Simulation summary

| Formula | Space group | System | Theory | Remark | Result |
|---|---|---|---|---|---|
| Mo2S2SeTe | P3m1 | neutral Se-on-Mo antisite (next to 3 S and 3 Te), 24-atom cell, from the pure elements | PET-OMat-S+D3(BJ) (machine-learned potential) | - | defect formation enthalpy ΔH_f 4.16 eV |
| Sn2As2Se5 | P-3m1, #164 | ordering with P-3m1 symmetry, 0% of pairs unlike | r²SCAN+rVV10 | - | cell volume per atom 24.4 Å^3/atom |
| Nb3Ni2Si | Cmcm | (113) surface, no spin | r2SCAN meta-GGA | - | electron work function 4.56 eV |
| MoCu2Te4 | I-42m, #121 | neutral Cu vacancy, under copper-rich conditions | r2SCAN meta-GGA | - | defect formation enthalpy ΔH_f 1.13 eV |
| Pt3RhNb4 | C2/m, #12 | (20-1) face, terminated by Pt over Nb, Pt, Nb and Rh | r2SCAN meta-GGA | - | electron work function 4.14 eV |
| SnNb2Ti | P4/mmm, #123 | - | r2SCAN meta-GGA | - | total DOS at the Fermi energy calculated with SOC 0.68 per eV per atom |
| PrAs | P4/mmm | - | HSE06 hybrid DFT | 4f levels left out | calculated energy gap 0.00 eV |
| CoNiCuSe4 | Imma, #74 | - | r2SCAN meta-GGA | - | on-site magnetic moment m_Ni 0.33 μB |